Calculated properties

According to r2SCAN+rVV10, Br2 Cl6 Cs1 (#15) has a volume of the conventional unit cell of 1095 Å³, a number of atoms in the cell of 36 and a volume per atom of 30.43 Å³.

According to DFT-PBEsol, Mn5 Ni3 Pd1 Pt1 (#38) has a cell volume V (20 atoms) of 259.1 Å³.

At the DFT (LDA) level, molybdenum(IV) selenide (#12) shows a cell volume V (12 atoms) of 235.3 Å³.

According to DFT-r2SCAN, BaSr2O3 (Cmcm) has a volume of the conventional unit cell (Z = 4) of 434.7 Å³ and a volume per atom of 18.11 Å³.

At the optB88-vdW level, Al3 As2 Ga1 P2 (#156) shows a conventional cell volume of 178.0 Å³ and a number of formula units Z of 1.

At the DFT-r2SCAN level, gallium orthovanadate (#30) shows a unit cell volume of 117.6 Å³ and a number of formula units Z of 2.

At the DFT-r2SCAN level, Fe2 Th1 Zn2 (#139) shows a unit cell volume of 174.8 Å³, a number of formula units Z of 2 and a volume per atom of 17.48 Å³.

At the DFT-PBEsol level, Ge1 Si3 Ta1 Ti3 (#6) shows a unit-cell volume (8 atoms) of 118.8 Å³ and a volume per atom of 14.86 Å³.

At the DFT-PBE level, PdNi3 (Cmmm) shows a unit cell volume of 97.20 Å³ and a number of atoms in the cell of 8.

According to DFT-HSE06, C2 O6 Sr1 Zn1 (#148) has a volume of the conventional unit cell (hexagonal axes, Z = 3) of 352.4 Å³.

According to DFT-HSE06, Ag1 Au2 In1 Sr2 (#1) has a volume of the unit cell (Z = 1) of 158.5 Å³.

At the DFT-r2SCAN level, KNaSi2O5 (P21/c) shows a unit-cell volume (36 atoms) of 487.4 Å³.

According to r2SCAN+rVV10, Ga2 Rb1 Te3 Tl1 (#10) has a cell volume V (28 atoms) of 965.4 Å³.

According to DFT-r2SCAN, C1 Ru3 V1 (#221) has a conventional cell volume (5 atoms) of 63.20 Å³.

At the MACE-MPA-0 (machine-learned potential) level, N4 Nb1 Ti2 V1 (#12) shows a volume of the unit cell (Z = 2) of 154.3 Å³ and a volume per atom of 9.643 Å³.

According to DFT-r2SCAN, As3 K1 Zn4 (#63) has a cell volume V (Z = 4) of 723.5 Å³.